Formula, Space group, Theory, Result
Sc2FeAg intermetallic, "P4/mmm, No. 123", PET-OMat-S (machine-learned potential), unit cell volume 71.23 Å³; number of formula units Z 1
La3IrPt2 intermetallic, "C2/m, No. 12", r2SCAN, unit cell volume (24 atoms) 627.4 Å³; volume per atom 26.14 Å³
RbAuCl4, C2/c, r²SCAN+rVV10, unit cell volume (Z = 4) 674.6 Å³
yttrium palladium silicide (Y3PdSi2), "Pnma, No. 62", r2SCAN, volume of the unit cell (24 atoms) 550.6 Å³; volume per atom 22.94 Å³
Cu3Au-type PtCu3, -, vdW-DF2, conventional cell volume 57.27 Å³; number of formula units Z 1; volume per atom 14.32 Å³
Ti4PdCu intermetallic, "Cmmm, No. 65", r2SCAN, unit cell volume (Z = 2) 187.8 Å³; volume per atom 15.65 Å³
strontium zinc plutonium oxide (SrZnPuO5), "C2/c, No. 15", r²SCAN+U, volume of the unit cell (Z = 4) 488.0 Å³; volume per atom 15.25 Å³
LaCd3Al2, P6/mmm, rev-vdW-DF2, unit cell volume (6 atoms) 139.3 Å³; volume per atom 23.21 Å³
Y6FeBi2 intermetallic, "P-62m, No. 189", r²SCAN+rVV10, volume of the conventional unit cell (9 atoms) 252.5 Å³
cobalt silver gallium antimonide (Co2Ag2GaSb), "P-6m2, No. 187", MACE-MPA-0 (machine-learned potential), cell volume (Z = 1) 93.29 Å³
Ca4GeTe3S2, "P1, No. 1", TPSS, volume of the unit cell 283.6 Å³; number of formula units Z 1; volume per atom 28.36 Å³
LiGaGe, F-43m, r²SCAN+D3(BJ), volume of the unit cell 208.4 Å³; number of atoms in the cell 12
Cs2KYBr6, Fm-3m, r²SCAN0, volume of the conventional unit cell 1626 Å³; number of formula units Z 4; volume per atom 40.65 Å³
platinum (Pt), -, revTPSS, conventional cell volume 60.09 Å³; number of atoms in the cell 4; volume per atom 15.02 Å³
elemental antimony (Sb), "Imm2, No. 44", r²SCAN+rVV10, volume of the conventional unit cell 405.4 Å³; number of atoms in the cell 12
BaY2Ge3O10, P21/m, r2SCAN, unit cell volume (Z = 2) 467.2 Å³; volume per atom 14.60 Å³
Lu3RuGa2Zn3, P-62m, HSE06, unit cell volume 172.5 Å³; number of atoms in the cell 9
ZrGe3O8, "Pm, No. 6", rigid-ion Morse (force field), unit cell volume (Z = 1) 170.9 Å³
barium gallium bismuth oxide (Ba7GaBi2O2), "I4/mmm, No. 139", MACE-MPA-0 (machine-learned potential), conventional cell volume 860.7 Å³; number of formula units Z 2; volume per atom 35.86 Å³
sodium manganese oxide (NaMn4O8), "I4/m, No. 87", r2SCAN, unit-cell volume (26 atoms) 270.7 Å³
distrontium iridium tetroxide (Sr2IrO4), "Pbam, No. 55", r2SCAN, unit cell volume (Z = 2) 197.3 Å³; volume per atom 14.09 Å³
VAu3 intermetallic, "Pm-3m, No. 221", r2SCAN, cell volume (Z = 1) 68.37 Å³
Tl2GeI4, "Pbam, No. 55", r²SCAN+rVV10, cell volume V 545.4 Å³; number of formula units Z 2
Si7P8, "C2/m, No. 12", HSE06, unit cell volume 3736 Å³; number of atoms in the cell 120